DFT results

compound  space group  system  lab value  functional  remark  result
CsAuCl2  R-3m  -  -  r2SCAN+rVV10  -  basal-plane hole effective mass 7.9 mₑ; m*h,∥c 1.4 mₑ
InTiIrO6  P42nm  -  -  r²SCAN  -  bulk modulus B 225 GPa
Th9PaO20  P-1  -  -  r²SCAN  -  μ_Pa 0.76 μB
ZnGa2Se4  P21/m  (001) facet  -  r2SCAN+rVV10  -  E_vac − E_VBM 6.35 eV
BaMg5Ga2  Immm  -  -  r²SCAN  -  E_form -0.26 eV per atom
CoAuS2  P63/mmc  -  -  r2SCAN+SOC  The undoped crystal's own electrons and holes change the coefficient by 10 μV/K or more up to 10¹⁹ per cm³ at 600 K and up to 10²⁰ at 900 K, and the second set's often at heavier doping and lower temperature too. Those values, of which some even have their sign reversed, hang on the gap, and on giving electrons and holes the same relaxation time. r2SCAN usually makes a gap too narrow. HSE06 gives these bands a gap of 1.17 eV  intrinsic Seebeck coefficient at 300 K -281 uV/K; intrinsic Seebeck coefficient at 600 K -215 uV/K
CuTa2O6  Pmmm  -  CuTa2O6 (phase not stated): band gap = 2.4 eV (approximate)  HSE06  -  calculated band gap with SOC 3.23 eV
Cs2LaInBr6  P21/c  -  -  r2SCAN+SOC  -  valence-band spin splitting 0.00 meV; spin-splitting parameter α of the valence band 0.00 eV Å; conduction band spin-splitting energy 0.00 meV; conduction-band spin-splitting constant α 0.00 eV Å
LiAgCoCl6  C2/c  -  -  r2SCAN+U  -  electric field gradient (EFG) Vzz at cobalt nuclei 8.49 ×10²¹ V/m²; electric field gradient asymmetry η at the cobalt nucleus 0.28; magnitude of the Co quadrupole coupling constant 86.2 MHz; highest Co NQR frequency 18.3 MHz
La8RuRhIr2  P2/m  -  -  r²SCAN  -  average Bader charge of La 1.08 e; average Bader charge of Ru -2.10 e; average Bader charge of Rh -2.04 e; average Bader charge of Ir -2.25 e
melt-quenched amorphous ZrO2-La2O3-Nb2O5-Y2O3 (19.1 mol% La2O3, 16.9 mol% Nb2O5 and 11 mol% Y2O3, balance ZrO2)  -  -  -  r2SCAN+rVV10  a learned potential made the glass  density 5.55 g/cm3
Na3HoCl6  P21/c  (001) facet, 10.1 Å thin film  -  GGA-PBEsol  doubtful: the cells may be in different spin or electronic states, so their differences needn't come from the stated change  surface electron affinity (EA) 5.62 eV
Ta4V2Si5  C2/c  Ge substituting for Si (next to 3 Si, 5 Ta and 2 V), 1 in 20  -  SevenNet-0 (machine-learned potential)  -  substitution energy 0.40 eV
NiPt3  P4/mmm  -  -  r²SCAN  -  total magnetic moment per atom 0.51 μB per atom
LiCaAlF6  P-31c  -  -  GGA-PBEsol  -  second-order elastic constant C33 107 GPa; second-order elastic constant C44 50.2 GPa; second-order elastic constant C66 36.8 GPa
Zr2GaAl3  R-3m  -  -  GGA-PBEsol  -  bulk modulus B 121 GPa
Ti3IrS8  R-3m  -  -  r2SCAN+rVV10  -  volume-normalized absorption cross section of a small nanosphere in water (400–700 nm) 12 μm²/μm³; volume-normalized absorption cross section of a small nanosphere in water (700–1350 nm) 6.5 μm²/μm³
InVF4  C2/c  -  -  r2SCAN+U  -  cell volume per atom 14.8 Å³ per atom
tetragonal Pt2Si  -  dilute S impurity  -  r²SCAN  it replaces Si  dissolution energy at saturation 2.54 eV; volume change of the host lattice 3.9 Å³ per solute atom
SrGa2Sb2O7  R32  -  -  r²SCAN  -  electric field gradient (EFG) Vzz at strontium nuclei -3.51 ×10²¹ V/m²; electric field gradient asymmetry η at the strontium nucleus 0.00; magnitude of the Sr quadrupole coupling constant 25.8 MHz; highest Sr NQR frequency 4.31 MHz; electric field gradient (EFG) Vzz at gallium nuclei -0.65 ×10²¹ V/m²; electric field gradient asymmetry η at the gallium nucleus 0.00
Sc2S3  R-3  -  Sc2S3 (Fddd): cohesive energy = 5.71 eV per atom (heats of formation); Sc2S3 (orthorhombic, Fddd): density = 2.96 g/cm³ (powder, x-ray diffraction)  r²SCAN  -  E_hull 22 meV/atom; cohesive energy 5.56 eV per atom; density 2.84 g/cm3
SrCO3  C2/c  -  -  HSE06  -  calculated band gap 7.03 eV
C5H2Br2S3  P21/c  -  -  r2SCAN+rVV10  -  minimum carbon–hydrogen bond distance d_min 1.09 Å; dNN(C–C) 1.36 Å; minimum carbon–sulfur bond distance d_min 1.73 Å; minimum carbon–bromine bond distance d_min 1.86 Å
Ti4AlO2  P63/mmc  (10-11) facet  -  r²SCAN  -  E_surf 1.96 J/m2
Sn2SeS3  P-1  -  -  r2SCAN+rVV10  -  K/G 1.61; compressional wave velocity 3.61 km s⁻¹; shear-wave speed cs 2.10 km s⁻¹; vm 2.33 km s⁻¹; θ_Debye 240 K; lower limit of lattice thermal conductivity 0.52 W/m·K
Pd6SnBi2  I4mm  -  -  r²SCAN  -  ε′(633 nm) -11; dielectric loss factor ε″ at 633 nm wavelength 22
Sr(NO2)2·H2O  P21  -  -  r²SCAN  -  elastic constant C11 67.3 GPa; elastic constant C12 31.3 GPa; elastic constant C13 19.9 GPa; elastic constant C22 49.6 GPa; elastic constant C23 25.3 GPa; elastic constant C33 57.0 GPa
TlWSbO6  Ima2  -  -  r²SCAN  -  conduction-band effective mass 2.30 mₑ
BaEuPBr  R3m  -  -  r2SCAN+rVV10  -  magnitude of the Br quadrupole coupling constant 14.3 MHz; highest Br NQR frequency 7.13 MHz
Ga2Se2Te  R-3m  +0.5% biaxial strain in the (0001) plane  -  r2SCAN+rVV10  without LO-TO splitting  maximum zone-center phonon frequency (no LO-TO splitting) 234 1/cm
Gd2Tl  P63/mmc  (11-20) facet, Gd2Tl-terminated, with Gd2Tl beneath  -  r²SCAN  -  outward displacement of the outermost Tl atoms relative to the slab centre -0.06 Å
ZrRh2Ga  Fm-3m  -  -  SOGGA  -  N(E) within ~0.2 eV of EF 0.830 states/eV per atom; ⟨vF⟩ 3.010 10⁵ m/s